First-principles data

r2SCAN predicts that BaMg4Ag2 (No. 166) has an EFG tensor eigenvalue V_zz for Ba of -7.65 ×10²¹ V/m², an electric field gradient asymmetry η at the barium nucleus of 0.00, a Ba quadrupolar coupling magnitude of 43.7 MHz, a highest ν_NQR(Ba) of 21.8 MHz, an EFG tensor eigenvalue V_zz for Ag of 6.37 ×10²¹ V/m² and an electric field gradient asymmetry η at the silver nucleus of 0.00. r2SCAN+rVV10 gives amorphous Lu2O3–ZrO2–Ta2O5 (33.1 mol% Lu2O3, 62.1 mol% ZrO2, 4.8 mol% Ta2O5) (remark: a learned potential made the glass) a c_v (harmonic, 100 K) of 0.141 J g⁻¹ K⁻¹, a c_v (harmonic, 150 K) of 0.209 J g⁻¹ K⁻¹, a c_v (harmonic, 200 K) of 0.261 J g⁻¹ K⁻¹, a c_v (harmonic, 250 K) of 0.299 J g⁻¹ K⁻¹, a c_v (harmonic, 300 K) of 0.326 J g⁻¹ K⁻¹ and a c_v (harmonic, 400 K) of 0.360 J g⁻¹ K⁻¹. r2SCAN predicts that TiTa5W6 (No. 71) has an enthalpy of formation of -0.06 eV per atom. r2SCAN+rVV10 predicts that Ba3LaScS6 (No. 167) has an in-plane electron effective mass m*_ab of 6.7 m₀ and an electron effective mass along c of 0.53 m₀. r2SCAN gives Mg14ZrV (No. 38) a magnetic moment of 0.00 μ_B/atom. r2SCAN predicts that the (11-20) surface of Hf6CN2 (No. 162) (film thickness 5.6 Å) has a surface energy γ of 2.66 J m⁻². r2SCAN+rVV10 gives C18H14O3 (No. 2) a mean Bader charge on carbon atoms of 0.15 e, a mean Bader charge on hydrogen atoms of 0.05 e and a mean Bader charge on oxygen atoms of -1.16 e. r2SCAN predicts that Y2TiPt3Si4 (No. 115) has a plasma energy ħω_p of 3.26 eV, a √⟨v_F²⟩ of 4.82 ×10⁵ m/s, a ρ_0 × λ of 24.8 ×10⁻¹⁶ Ω m², an ω_p,min of 1.13 eV, a maximum Drude plasma frequency of 3.92 eV and a ρλ product along the best axis of 17.6 ×10⁻¹⁶ Ω m². r2SCAN gives NdGaO3 (No. 62) (calculated at 600 K) a median mean free path of heat carriers of 18 nm, a median speed of heat-carrying phonons of 3.0 km/s and a median phonon lifetime (heat-carrying modes) of 5.9 ps. r2SCAN predicts that LiMn6O12 (No. 1) has a modulus of elasticity in shear of 37 GPa and an elastic modulus of 94 GPa. rVV10 gives Ge2NiCl6 (No. 147) an elastic stiffness coefficient c33 of 19.58 GPa, an elastic stiffness coefficient c44 of 4.48 GPa, a largest single-site spin moment (m_max) of 1.499 Bohr magnetons and a VRH Poisson's ratio of 0.299. r2SCAN gives Ta6Mn5Fe (No. 71) an incompressibility of 246 GPa. r2SCAN predicts that the Ta 4f core level of TaW7 (No. 229) (reference: tantalum, in space group 229) has a Fermi-referenced E_B of 22.25 eV, a BE shift of 0.65 eV, an initial-state contribution to the core-level shift of 0.36 eV and a screening contribution to the core-level shift of 0.29 eV. r2SCAN predicts that the (112) surface of MnFeNi2B4 (No. 25) has a surface energy γ of 2.28 J m⁻². HISS predicts that MgIr2Sn2 (P-3m1) has a min. optical phonon freq. at Γ (imag. as negative) of 86.91 1/cm. r2SCAN gives Sc2Cu2Sn (No. 127) a modulus of elasticity in shear of 54.4 GPa, an elastic modulus of 138 GPa, a Poisson's coefficient ν of 0.26, a mass density of 6.25 g/cc, a bulk modulus of 96.3 GPa and a universal anisotropy of 0.41.